Simulation summary

r²SCAN run on La3Pd12Sn (P4/mmm, tetragonal) finished: cell volume (16 atoms) = 286.7 Å³
GAM run on Al5Nb (Cm, monoclinic) finished: unit cell volume (Z = 2) = 189.1 Å³
HSE06 run on La2O6PtZn (P21/c, monoclinic) finished: unit cell volume (Z = 2) = 251.8 Å³
r²SCAN run on Al4NiRh5 (P4/mmm, tetragonal) finished: unit cell volume (10 atoms) = 130.6 Å³
BLYP run on PdTa (P4/nmm, tetragonal) finished: volume of the conventional unit cell = 70.05 Å³, number of formula units Z = 2
HSEsol run on Ag2MgSi2Sr (P-3m1, trigonal) finished: cell volume = 121.4 Å³, number of formula units Z = 1
r²SCAN run on Fe2Mn2NiPt (Amm2, orthorhombic) (remark: doubtful: it relaxed to a cell whose proportions differ from the given one's by over 8%) finished: unit-cell volume (12 atoms) = 160.1 Å³
r²SCAN run on Ga2NiRh4Zn (P4/mmm, tetragonal) finished: cell volume = 105.3 Å³, number of atoms in the cell = 8, volume per atom = 13.16 Å³
AM05 run on FeAs3O7 (C2221) (remark: not the ground state) finished: cell volume (44 atoms) = 484.0 Å³, volume per atom = 11.00 Å³
MACE-MPA-0 (machine-learned potential) run on ordered AlTe0.25Se0.25S0.5 (Fmm2, orthorhombic) (remark: doubtful: it relaxed to a cell whose proportions differ from the given one's by over 8%) finished: cell volume V (32 atoms) = 837.2 Å³, volume per atom = 26.16 Å³
PBE+U run on CrF6Nb (I4/mmm, tetragonal) finished: unit cell volume = 287.8 Å³, number of formula units Z = 2
r2SCAN+rVV10 run on S6TaV2 (P-1, triclinic) finished: unit cell volume (Z = 2) = 348.3 Å³
r2SCAN+rVV10+SOC run on Cd6SrZn4 (P-6m2, hexagonal) finished: unit cell volume = 225.0 Å³, number of formula units Z = 1, volume per atom = 20.46 Å³
r²SCAN run on Os3TcZr4 (P4/mmm, tetragonal) finished: cell volume (8 atoms) = 140.4 Å³, volume per atom = 17.55 Å³
PBE run on TbNi9Ge2 (I41/amd) finished: cell volume V = 610.1 Å³, number of formula units Z = 4
LDA run on Co2Se3 (R-3c) finished: conventional cell volume (hexagonal axes) = 464.0 Å³, number of atoms in the cell = 30
r²SCAN run on Ca2Pt2Al3Sn (Cm) finished: cell volume V (16 atoms) = 327.2 Å³
PBEsol, at 300 K with vibrations, on the crystal relaxed again in that run on ZnCr2O4 (zinc chromite) (Fd-3m, cubic) finished: volume of the conventional unit cell (56 atoms) = 569.5 Å³, volume per atom = 10.17 Å³
LDA run on Ga2ScBN4 (Cm) finished: volume of the unit cell = 165.4 Å³, number of atoms in the cell = 16
LDA run on Al2BInP4 (Amm2, orthorhombic) finished: cell volume = 300.4 Å³, number of atoms in the cell = 16
r²SCAN run on Mn (elemental manganese) (Im-3m, cubic) finished: conventional cell volume (2 atoms) = 29.84 Å³
PBEsol run on TaAs (tantalum monoarsenide) (I41md, tetragonal) finished: unit cell volume = 136.6 Å³, number of formula units Z = 4
r2SCAN+rVV10 run on Pt13Te23 (P31m) finished: unit-cell volume = 873.7 Å³, number of formula units Z = 1, volume per atom = 24.27 Å³
r²SCAN run on Fe2NiRh (Pmmm) finished: unit cell volume = 49.80 Å³, number of atoms in the cell = 4, volume per atom = 12.45 Å³